DFT results

At the r2SCAN level, BaSm2PdO5 (barium samarium palladium oxide) [P4/mbm] shows a cell volume V (18 atoms) of 261.9 Å³ and a volume per atom of 14.55 Å³. At the PET-OMat-S (machine-learned potential) level, ordered InP0.875As0.125 [P3m1] shows a cell volume V (16 atoms) of 429.3 Å³ and a volume per atom of 26.83 Å³.